| Formula | Space group | Functional | Unit cell volume [Å³] | Number of formula units Z | Volume per atom [Å³] |
|---|---|---|---|---|---|
| Sr7Ga16PoTe16Se16 | P2 | HSEsol | 1645 | 1 | 29.37 |